Calculated properties

CsNa8B21O36 (I-4), Cs vacancy by DD-RSH-CAM (remark: further charges may be stable) => E(-/0) - E_VBM 3.35 eV, E_CBM - E(-/0) 6.30 eV
Na2AgAlP2 (#72) by r²SCAN => ΔE(VB1–VB2) 0.37 eV
GeSiS4 (I-4) by r²SCAN => lattice vibrational free energy at 50 K 50 meV/atom, lattice vibrational free energy at 100 K 47 meV/atom, lattice vibrational free energy at 200 K 34 meV/atom, lattice vibrational free energy at 298 K 11 meV/atom, lattice vibrational free energy at 600 K -97 meV/atom, lattice vibrational free energy at 1000 K -297 meV/atom
ScPd2Bi (#225) by r²SCAN => computed energy gap 0.00 eV
Hg0.5625Zn0.125Mg0.3125Se0.625Te0.375/Hg0.6875Zn0.3125S0.0625Se0.5625Te0.375 heterojunction (substrate: GaSb(001)) by HSE06 + spin-orbit coupling => electron barrier from Hg0.5625Zn0.125Mg0.3125Se0.625Te0.375 into Hg0.6875Zn0.3125S0.0625Se0.5625Te0.375 -0.344 eV, hole barrier from Hg0.5625Zn0.125Mg0.3125Se0.625Te0.375 into Hg0.6875Zn0.3125S0.0625Se0.5625Te0.375 -0.257 eV, computed Eg(Hg0.5625Zn0.125Mg0.3125Se0.625Te0.375) 0.804 eV, computed Eg(Hg0.6875Zn0.3125S0.0625Se0.5625Te0.375) 0.203 eV
BiAlS3 (#14) by r2SCAN shifted to the HSE06 gap + spin-orbit coupling => n(0) 2.79, ε∞ 7.76, optical constant n at 589 nm 3.17, optical birefringence (λ → ∞) 0.280, refractive-index anisotropy at 589 nm 0.475, absorption threshold for vertical transitions at α = 1 μm⁻¹ 2.50 eV
orthorhombic tin(II) tungstate by r2SCAN+rVV10 => energy of the next band above the CBM at the same k-point, relative to the CBM 0.05 eV, minimum energy spacing between the highest and second-highest valence bands near the band edge 0.00 eV, smallest principal effective mass of holes 1.82 m_e, largest principal effective mass of holes 3.74 m_e, absolute VBM offset between spin channels 0.00 eV, energy separation between the highest and second-highest valence bands at the VBM k-point 0.21 eV
Ta2CTe2 (#164) by r2SCAN+rVV10 => ε″ (interband, 0.5 eV) 36, ε″ (interband, 0.75 eV) 28, ε″ (interband, 1 eV) 22, ε″ (interband, 1.25 eV) 18, ε″ (interband, 1.5 eV) 22, ε″ (interband, 2 eV) 10
(100) V3CP surface (#63), V3CP-terminated, with V3CP beneath by r²SCAN => directionally averaged tensile surface stress 0.5 N/m
AgZnAl6 (#38) by r²SCAN => C11 132 GPa, C12 67.4 GPa, C13 77.2 GPa, C22 158 GPa, C23 50.9 GPa, C33 153 GPa
MgCu2SiSe4 (Pmn21), -1.2% uniaxial strain along [010] by HISS+SOC => computed energy gap 2.58 eV
ordered CsMg2Se1.5S0.5 (#38) by r²SCAN => ΔHf -1.12 eV atom⁻¹